Simulation summary

Crystal & Space group & Functional & Remark & Result \\
\hline
ZrAl$_{3}$/ZnO(0001) Schottky junction & - & r2SCAN with HSE06 band edges & this method failed its lab check & n-type SBH 0.07 eV; p-type SBH 2.43 eV \\
tetragonal NiNdSb$_{2}$ & P4/nmm & r²SCAN & - & absorption cross section per particle volume (C$_{abs}$/V) for a small sphere immersed in water, 400 to 700 nm 18 μm²/μm³; absorption cross section per particle volume (C$_{abs}$/V) for a small sphere immersed in water, 700 to 1350 nm 6.1 μm²/μm³ \\